{"compound": "C9H10HoN3O9", "space_group": "P-1", "method": "r2SCAN+rVV10", "unit cell volume [Å³]": 621.4, "number of atoms in the cell": 64}
{"compound": "Au1 In2 Pd1", "space_group": "P4/mmm, #123", "method": "r2SCAN meta-GGA", "volume of the unit cell [Å³]": 74.76, "number of formula units Z": 1}
{"compound": "B2 MgAg", "space_group": "Pm-3m", "method": "revTPSS", "unit-cell volume (2 atoms) [Å³]": 35.64}
{"compound": "palladium phosphide sulfide", "space_group": "Cmc21, #36", "method": "r2SCAN meta-GGA", "volume of the unit cell [Å³]": 457.0, "number of formula units Z": 8}
{"compound": "ScTcB2", "space_group": "Pnma", "method": "r2SCAN meta-GGA", "unit cell volume [Å³]": 182.6, "number of atoms in the cell": 16}
{"compound": "Al3 Co4 Ge1", "space_group": "Pmmm, #47", "method": "PET-OMat-S (machine-learned potential)", "volume of the conventional unit cell (Z = 1) [Å³]": 93.90}
{"compound": "ferroelectric lithium tantalate", "method": "optB86b-vdW", "volume of the unit cell (hexagonal axes, Z = 6) [Å³]": 318.0}
{"compound": "Mn2TiO6", "space_group": "P-31m", "method": "r2SCAN+U", "unit-cell volume (Z = 1) [Å³]": 85.59}
{"compound": "CsCoCl3·2H2O", "space_group": "Pcca, #54", "method": "r2SCAN+U", "cell volume V (Z = 4) [Å³]": 730.4}
{"compound": "SrCd2Cl6", "space_group": "P-31m", "method": "r2SCAN+rVV10", "conventional cell volume (Z = 1) [Å³]": 243.2, "volume per atom [Å³]": 27.02}
{"compound": "Cs1 O6 Te1 V1", "space_group": "C2, #5", "method": "HSE06 hybrid DFT", "conventional cell volume (Z = 8) [Å³]": 1017}
{"compound": "Pt1 Rb2 S2", "space_group": "Immm, #71", "method": "HSE06 hybrid DFT", "unit-cell volume (10 atoms) [Å³]": 266.0}